Simulation summary

Formula & Space group & System & Functional & Remark & Result \\
\hline
Ta$_{2}$NbMo$_{3}$ & P4/mmm & - & PET-OMat-S (machine-learned potential) & - & average volume per atom 16.9 A^3/atom \\
CdZnSSe & P-4m2 & - & AM05 & - & average volume per atom 24.2 A^3/atom \\
Y$_{2}$FeAl$_{4}$Ge$_{2}$ & I4/mmm & - & r²SCAN+DMFT at 600 K with a fixed double counting, paramagnetic & - & theoretical paramagnetic-phase band gap from dynamical mean-field theory 0.0 eV; DMFT mass renormalization 1.11; DMFT Sommerfeld coefficient per mole of formula units 10.7 mJ/(mol K²); max. local √⟨m_z²⟩ (DMFT) 1.59 Bohr magnetons; largest long-time local moment (z component, paramagnetic DMFT) 0.20 Bohr magnetons \\
ordered AlAs$_{0.5}$Sb$_{0.5}$ & P-4m2 & under biaxial strain of +2.4% in the (001) plane, other dimensions fixed & r2SCAN & - & ⟨d$_{NN}$⟩ 2.579 Å; shortest Sb–neighbor distance in the first coordination shell 2.675 Å; d$_{max}$ from Sb to its first coordination shell 2.675 Å \\
Bi17W3O34 & P1 & - & HSE06 & - & maximum magnitude of the atomic-sphere moment μ(Bi) 0.10 Bohr magnetons \\
Fe$_{2}$Co$_{3}$Al & P-3m1 & double counting: fixed, bands: r2scan, kelvin: 600 & r²SCAN+DMFT at 600 K with a fixed double counting, paramagnetic & - & theoretical paramagnetic-phase band gap from dynamical mean-field theory 0.0 eV; largest long-time local moment (z component, paramagnetic DMFT) 2.49 Bohr magnetons; max. local √⟨m_z²⟩ (DMFT) 2.73 Bohr magnetons \\
Hf$_{3}$Zr$_{3}$MnSn$_{2}$ & P31m & - & r2SCAN & - & lattice constant a 7.906 Å; length of lattice vector c 3.517 Å \\
YPt$_{6}$Sn & P4/mmm & - & r2SCAN & - & average Bader volume of Y 12.1 Å^3; average Bader volume of Pt 18.1 Å^3; average Bader volume of Sn 13.6 Å^3 \\
NaH$_{3}$ & C2/m & - & r²SCAN+rVV10 & - & E$_{form}$ -0.08 eV/atom \\
LiFePb$_{2}$O$_{6}$ & - & slab model of the (010) surface, thickness ≈ 8 Å, indices referred to the ordered cell, Hf substituted for the outermost Pb & PBEsol & - & largest on-site spin moment 2.700 Bohr magnetons \\
double perovskite Sr$_{2}$NiReO$_{6}$ (001) surface & - & a half-occupied layer of Sr$_{2}$O$_{2}$ termination above NiReO$_{4}$ & r2SCAN & - & out-of-plane displacement of outer oxygen atoms (positive away from the slab centre) -0.10 Å; out-of-plane displacement of outer strontium atoms (positive away from the slab centre) -0.49 Å \\
Ti$_{6}$Sb$_{2}$S & P-62m & - & r2SCAN & - & real part of the dielectric function at 633 nm -6.7; imaginary part of the dielectric constant at a wavelength of 633 nm 21 \\
Pnma Ru4Si3(010) on P21/m TiS3(001) & - & - & r²SCAN+rVV10 & this method failed a lab check: work of separation & interfacial work of separation 0.945 J/m2 \\
Sr$_{3}$Fe$_{2}$PtO$_{9}$ & P-3m1 & - & r²SCAN+U & - & per-atom electron population of the occupied Fe(3d) states 5.6; normalized first moment of the occupied Fe 3d projected density of states about E$_{F}$ -6.11 eV; per-atom electron population of the occupied Pt(5d) states 7.3; normalized first moment of the occupied Pt 5d projected density of states about E$_{F}$ -4.73 eV; per-atom electron population of the occupied O(2p) states 5.1; normalized first moment of the occupied O 2p projected density of states about E$_{F}$ -2.91 eV \\
wurtzite aluminium nitride & - & Li substituting for Al paired with Li substituting for Al & PBE0 & Li_Al–Li_Al(-4) may not be converged; Li_Al–Li_Al can rearrange into a lower defect & pairing energy for Li$_\text{Al}$[2−] + Li$_\text{Al}$[2−] ⇌ (Li$_\text{Al}$-Li$_\text{Al}$)[4−] (isolated defects minus complex) -2.31 eV \\
1T-MoTe2 & P-3m1 & - & r²SCAN+rVV10 & - & electronic density of states near the Fermi level (within about 0.2 eV) 0.356 states/eV per atom; average electron speed at the Fermi level 3.311 10⁵ m/s; E − E_2H 189.8 meV atom⁻¹ \\
Zr$_{2}$PSe$_{2}$ & R-3m & - & r²SCAN+rVV10 & - & ρ 5.50 g/cc; ΔE vs. competing phases 5 meV atom⁻¹; atomisation energy per atom 5.75 eV/atom; D(E$_{F}$) 0.30 per eV per atom \\
SrCa$_{7}$Mn$_{7}$TiO$_{22}$ & Cm & - & r²SCAN+U & - & theoretical E$_{g}$ (insulating spin channel) 1.52 eV \\
R-3m LiPb(11-20) on Fm-3m Au(111) & - & - & r²SCAN+rVV10 & - & interfacial work of separation 1.66 J/m2; minimum interfacial distance 2.57 Å; Φ(LiPb) − Φ(Au) -1.38 eV \\
Ga$_{2}$BP$_{3}$ & P3m1 & - & r2SCAN & doubtful & electron band mass 0.38 m₀ \\
Rb$_{2}$LaReN$_{4}$ & I-4 & - & r2SCAN & - & average volume per atom 21.5 A^3/atom \\
Sr$_{2}$Rh$_{4}$Ge$_{3}$Sb & P-4m2 & - & r2SCAN & - & rigidity modulus 41.9 GPa; Young modulus 112 GPa; Poisson's ratio ν 0.34; ρ 7.88 g/cc; inverse volume compressibility 113 GPa; universal anisotropy index A^U 0.14 \\
LaAuGe (10-10) surface & P6$_{3}$mc & a half-occupied layer of La termination above AuGe & r2SCAN & - & surface energy σ 1.32 J/m2 \\
Bi4SnS7 & P-3m1 & - & r²SCAN+rVV10 & - & C$_{11}$ 95.2 GPa; C$_{12}$ 28.1 GPa; C$_{13}$ 21.2 GPa; C$_{33}$ 39.5 GPa; C$_{44}$ 19.6 GPa; C$_{14}$ 9.9 GPa \\